{"compound": "Ni6SnSb", "space_group": "Pmm2", "method": "r2SCAN", "unit-cell volume [Å³]": 100.2, "number of formula units Z": 1}
{"compound": "orthorhombic CoMnSi", "method": "PBEsol", "cell volume (12 atoms) [Å³]": 137.0, "volume per atom [Å³]": 11.42}
{"compound": "CaPt₂", "space_group": "P6₃/mmc, hexagonal", "method": "r2SCAN", "conventional cell volume [Å³]": 224.9, "number of formula units Z": 4, "volume per atom [Å³]": 18.74}
{"compound": "Cd₃S₂Se₂Zn", "space_group": "Cm, monoclinic", "method": "rev-vdW-DF2", "unit cell volume [Å³]": 420.1, "number of formula units Z": 2}
{"compound": "GdNiP", "space_group": "I4₁md, tetragonal", "method": "r2SCAN", "unit cell volume [Å³]": 206.2, "number of atoms in the cell": 12}
{"compound": "HfMgN₂", "space_group": "R3̄m, rhombohedral", "method": "SCAN0", "volume of the unit cell (hexagonal axes, Z = 3) [Å³]": 131.0}
{"compound": "α-ThSi2-type LaSi2", "space_group": "I41/amd", "method": "PBEsol", "volume of the unit cell (Z = 4) [Å³]": 252.3}
{"compound": "OsP₂RuTa₂", "space_group": "Pmc2₁, orthorhombic", "method": "r2SCAN", "unit cell volume (Z = 2) [Å³]": 168.7, "volume per atom [Å³]": 14.06}
{"compound": "CCo₃NdNi", "space_group": "P6/mmm, hexagonal", "method": "PBE", "volume of the unit cell (Z = 2) [Å³]": 148.9}
{"compound": "WO3", "space_group": "P21/c", "method": "r2SCAN", "volume of the conventional unit cell [Å³]": 212.5, "number of formula units Z": 4, "volume per atom [Å³]": 13.28}
{"compound": "rock-salt lanthanum mononitride", "space_group": "Fm3̄m, cubic", "method": "r2SCAN", "unit cell volume (Z = 4) [Å³]": 148.9}
{"compound": "Nb6VS8", "space_group": "P2/m", "method": "r2SCAN", "cell volume V (15 atoms) [Å³]": 245.9}
{"compound": "PtCu4Ni2", "space_group": "P-1", "method": "r2SCAN", "unit-cell volume (7 atoms) [Å³]": 82.27}
{"compound": "Na₂O (sodium monoxide)", "space_group": "P4₂/mnm, tetragonal", "method": "MACE-MPA-0+D3(BJ) (machine-learned potential)", "unit cell volume (Z = 2) [Å³]": 96.58}
{"compound": "SrLaPSe", "space_group": "R3m", "method": "MACE-MPA-0+D3(BJ) (machine-learned potential)", "cell volume V (hexagonal axes) [Å³]": 343.6, "number of atoms in the cell": 12, "volume per atom [Å³]": 28.64}
{"compound": "Sr2TeCl2", "space_group": "R-3m", "method": "r²SCAN+D3(BJ)", "cell volume V (hexagonal axes) [Å³]": 503.3, "number of atoms in the cell": 15}